With r2SCAN shifted to the HSE06 gap, we obtain for Sb2O5 (Pbam) a theoretical absorption onset energy minus bandgap of 0.81 eV, an E_onset (direct absorption, α = 10/μm) of 3.99 eV, an α_dir(589 nm) of 2.5 per μm and a photovoltaic efficiency limit of a 0.5 μm film from direct optical transitions of 11.7 %.

With r2SCAN+U+rVV10 shifted to the HSE06 gap, we obtain for Na2TlVCl6 (P1, triclinic) a theoretical absorption onset energy minus bandgap of 0.11 eV, an E_onset (direct absorption, α = 10/μm) of 4.37 eV, an α_dir(589 nm) of 0.00 per μm and a photovoltaic efficiency limit of a 0.5 μm film from direct optical transitions of 6.6 %.

Calculations on NaInNpCl6 (P-31c) with r2SCAN+rVV10 shifted to the HSE06 gap yield a theoretical absorption onset energy minus bandgap of 0.15 eV, an E_onset (direct absorption, α = 10/μm) of 2.22 eV, an α_dir(589 nm) of 0.00 per μm and a photovoltaic efficiency limit of a 0.5 μm film from direct optical transitions of 14.0 %.

Calculations on Na3LiTh2Te6 (C2/m) with r2SCAN+rVV10 shifted to the HSE06 gap yield a theoretical absorption onset energy minus bandgap of 0.42 eV, an E_onset (direct absorption, α = 10/μm) of 2.83 eV, an α_dir(589 nm) of 0.00 per μm and a photovoltaic efficiency limit of a 0.5 μm film from direct optical transitions of 9.4 %.

With r2SCAN+rVV10 shifted to the HSE06 gap, we obtain for BaMgBiH (P3m1, trigonal) a theoretical absorption onset energy minus bandgap of 0.28 eV, an E_onset (direct absorption, α = 10/μm) of 2.51 eV, an α_dir(589 nm) of 0.00 per μm and a photovoltaic efficiency limit of a 0.5 μm film from direct optical transitions of 14.2 %.

With r2SCAN+rVV10 shifted to the HSE06 gap, we obtain for AgInZrTe3 (P21/m, monoclinic) a theoretical absorption onset energy minus bandgap of 0.11 eV, an E_onset (direct absorption, α = 10/μm) of 1.35 eV, an α_dir(589 nm) of 43 per μm and a photovoltaic efficiency limit of a 0.5 μm film from direct optical transitions of 2.1 %.

Calculations on KCeCr2O8 (P-3m1, trigonal) with r2SCAN+U shifted to the HSE06 gap yield a theoretical absorption onset energy minus bandgap of 0.09 eV, an E_onset (direct absorption, α = 10/μm) of 4.85 eV, an α_dir(589 nm) of 2.2 per μm and a photovoltaic efficiency limit of a 0.5 μm film from direct optical transitions of 9.6 %.

With r2SCAN+U shifted to the HSE06 gap, we obtain for Li4CrSiO6 (C2, monoclinic) a theoretical absorption onset energy minus bandgap of 0.03 eV, an α_dir(589 nm) of 0.00 per μm and a photovoltaic efficiency limit of a 0.5 μm film from direct optical transitions of 12.6 %.